r2SCAN+rVV10 and r2SCAN gives monoclinic dibasic lead sulfate (Pb<sub>3</sub>O<sub>2</sub>(SO<sub>4</sub>)) [No. 11] a strongest infrared line of 1137 cm-1, a strongest infrared line's intensity of 1253 km/mol, a total infrared intensity of 7763 km/mol and a highest polar longitudinal frequency of 1182 cm-1. DFT-r2SCAN gives orthorhombic CsLi<sub>2</sub>BS<sub>3</sub> [No. 62] a strongest infrared line of 862 cm-1, a strongest infrared line's intensity of 748 km/mol, a total infrared intensity of 2586 km/mol and a highest polar longitudinal frequency of 900 cm-1. r2SCAN+rVV10 and r2SCAN gives monoclinic cadmium hypophosphite (Cd(H<sub>2</sub>PO<sub>2</sub>)<sub>2</sub>) [No. 15] a strongest infrared line of 1172 cm-1, a strongest infrared line's intensity of 1314 km/mol, a total infrared intensity of 4156 km/mol and a highest polar longitudinal frequency of 2432 cm-1. DFT-r2SCAN gives BaSnO2 [P21/c] a strongest infrared line of 495 cm-1, a strongest infrared line's intensity of 653 km/mol, a total infrared intensity of 3000 km/mol and a highest polar longitudinal frequency of 619 cm-1. DFT-r2SCAN predicts that monoclinic LiCa<sub>2</sub>SiN<sub>3</sub> [No. 14] has a strongest infrared line of 636 cm-1, a strongest infrared line's intensity of 651 km/mol, a total infrared intensity of 6463 km/mol and a highest polar longitudinal frequency of 950 cm-1. r2SCAN+U+rVV10 and HSE06 gives MnInF3 [P-1] a strongest infrared line of 284 cm-1, a strongest infrared line's intensity of 339 km/mol, a total infrared intensity of 1588 km/mol and a highest polar longitudinal frequency of 421 cm-1. DFT-r2SCAN predicts that rhombohedral YWN<sub>3</sub> [No. 161] has a strongest infrared line of 282 cm-1, a strongest infrared line's intensity of 5269 km/mol, a total infrared intensity of 15482 km/mol and a highest polar longitudinal frequency of 851 cm-1. DFT-r2SCAN predicts that H-lanthanum borate has a strongest infrared line of 1261 cm-1, a strongest infrared line's intensity of 1427 km/mol, a total infrared intensity of 4458 km/mol and a highest polar longitudinal frequency of 1384 cm-1. r2SCAN+U and HSE06 gives BaNiF4 [Cmc21] a strongest infrared line of 230 cm-1, a strongest infrared line's intensity of 301 km/mol, a total infrared intensity of 1299 km/mol and a highest polar longitudinal frequency of 524 cm-1. DFT-r2SCAN predicts that half-Heusler TaIrGe has a strongest infrared line of 208 cm-1, a strongest infrared line's intensity of 766 km/mol, a total infrared intensity of 971 km/mol and a highest polar longitudinal frequency of 246 cm-1. DFT-r2SCAN gives Mg5Se4S [Immm] a strongest infrared line of 205 cm-1, a strongest infrared line's intensity of 1034 km/mol, a total infrared intensity of 4861 km/mol and a highest polar longitudinal frequency of 348 cm-1. r2SCAN+U and HSE06 predicts that monoclinic Zn<sub>2</sub>V<sub>3</sub>O<sub>8</sub> [No. 12] has a strongest infrared line of 294 cm-1, a strongest infrared line's intensity of 3521 km/mol, a total infrared intensity of 16198 km/mol and a highest polar longitudinal frequency of 825 cm-1. DFT-r2SCAN predicts that orthorhombic BaNdGaO<sub>4</sub> [No. 19] has a strongest infrared line of 305 cm-1, a strongest infrared line's intensity of 435 km/mol, a total infrared intensity of 5114 km/mol and a highest polar longitudinal frequency of 709 cm-1.